Simulation summary

- La₀.₁₈₁₈Si₀.₁₈₁₈O₀.₆₃₆₄ glass, substitutional Fe impurity at the Si site: HSE06 (remark: this method missed its lab check; a learned potential made the glass) standard deviation of the vertical +1 → 0 trap level above the valence band edge, taken over sites 1.00 eV, standard deviation of the vertical 0 → -1 trap level above the valence band edge, taken over sites 0.49 eV, standard deviation of the vertical -1 → 0 trap level above the valence band edge, taken over sites 0.25 eV, standard deviation of the vertical -1 → -2 trap level above the valence band edge, taken over sites 0.31 eV, standard deviation of the vertical -2 → -1 trap level above the valence band edge, taken over sites 0.36 eV, standard deviation of the vertical -3 → -2 trap level above the valence band edge, taken over sites 0.59 eV
- amorphous HfSiO4, Ce on Si's site: HSE06 (remark: this method missed its lab check; a learned potential made the glass) standard deviation of the vertical 0 → -1 trap level above the valence band edge, taken over sites 0.45 eV, standard deviation of the vertical -1 → 0 trap level above the valence band edge, taken over sites 0.38 eV